Simulation summary

We ran r²SCAN on BaIrAl$_{2}$ [R3m, #160] and found that its real relative permittivity (n² − k²) at 633 nm is -8.0 and its imaginary relative permittivity (2nk) at 633 nm is 10.

We ran PBEsol on the (100) surface of Ra2ZrO4 [I4/mmm] (10.5 Å film) and found that its surface ionization energy is 3.56 eV.

When Ru$_{4}$ZnSi$_{3}$ [P$\bar{4}$m2, #115] is calculated with r²SCAN, the shear modulus G is 120 GPa and the Young modulus is 313 GPa.

When FeAs$_{2}$ [Pnnm, #58] is calculated with r²SCAN, the density is 7.48 g/cm3, the cohesive energy per atom is 3.61 eV atom⁻¹ and the DOS at E$_{F}$ is 0.07 per eV per atom. When FeAs2 (Pnnm) is measured, the density is 7.4 g/cm³ (loellingite).

When NbPt2Be [P4/mmm] is calculated with r²SCAN, the ΔE$_{f}$ is -0.78 eV atom⁻¹.

When Y$_{2}$IrPdC [P4/mmm, #123] is calculated with HSE06, the incompressibility is 129 GPa.

When Y$_{4}$RuGe$_{8}$ [Pmm2, #25] is calculated with r²SCAN, the Fermi-level density of states is 0.50 per eV per atom.

We ran r2SCAN+rVV10 on amorphous aluminum hafnium oxynitride (Al$_{0.53}$Hf$_{0.47}$O$_{0.832}$N$_{0.602}$) (remark: a learned potential made the glass) and found that its density is 6.90 g/cm3.